Computed values

At the PET-OMat-S (machine-learned potential) level, Y3Pd2Ga (space group P4/mmm) shows a volume of the conventional unit cell of 133.1 Å³, a number of atoms in the cell of 6 and a volume per atom of 22.18 Å³.
According to DFT (r2SCAN), monoclinic La₄ZrN₄ (space group C2/m) has a volume of the conventional unit cell of 337.9 Å³ and a number of atoms in the cell of 18.
According to MACE-MPA-0 (machine-learned potential), zinc-blende SiGe (space group F-43m) has a volume of the conventional unit cell of 173.6 Å³ and a number of atoms in the cell of 8.
According to DFT (r2SCAN), orthorhombic Sc₄TiO₈ (space group Amm2) has a volume of the conventional unit cell (52 atoms) of 670.3 Å³.
At the DFT (r2SCAN) level, orthorhombic Sr₂Mn₂O₅ (space group Pbam) shows a volume of the conventional unit cell of 224.5 Å³ and a number of atoms in the cell of 18.
At the HSE06+D3 level, NaAgF4 (space group Cmc21) shows a volume of the conventional unit cell of 334.3 Å³ and a number of formula units Z of 4.
According to r2SCANh, monoclinic beryllium silicon nitride (BeSiN₂) (space group Pm) has a volume of the conventional unit cell of 98.88 Å³ and a number of formula units Z of 3.
According to r2SCAN+rVV10, Cu2CdSiSe2S2 (space group Pmn21) has a volume of the conventional unit cell (Z = 2) of 327.0 Å³.
At the r2SCAN+U+rVV10 level, monoclinic Mn₃W₂Cl₁₂ (space group C2/m) shows a volume of the conventional unit cell (Z = 2) of 846.9 Å³ and a volume per atom of 24.91 Å³.
According to DFT-PBEsol, tetragonal Zr₄NS (space group I4₁md) has a volume of the conventional unit cell (Z = 4) of 433.8 Å³.
According to DFT (r2SCAN), monoclinic AlWO₄ (space group C2/m) has a volume of the conventional unit cell of 237.6 Å³ and a number of formula units Z of 4.
At the r2SCAN+D4 level, fluorite-type strontium fluoride shows a volume of the conventional unit cell (12 atoms) of 193.1 Å³ and a volume per atom of 16.09 Å³.
According to DFT-PBEsol, EuHfS3 (space group Pnma) has a volume of the conventional unit cell (20 atoms) of 432.1 Å³.
According to r2SCAN+D3(BJ)-ATM, tetragonal YPd₂Zn₄ (space group P4₂/mnm) has a volume of the conventional unit cell of 229.7 Å³ and a number of atoms in the cell of 14.
At the DFT-PBEsol level, Hf3SnO8 (space group I-42m) shows a volume of the conventional unit cell of 266.9 Å³, a number of formula units Z of 2 and a volume per atom of 11.12 Å³.
According to MACE-MPA-0 (machine-learned potential), rhombohedral SrNbO₃ (space group R-3m) has a volume of the conventional unit cell (hexagonal axes) of 203.6 Å³ and a number of atoms in the cell of 15.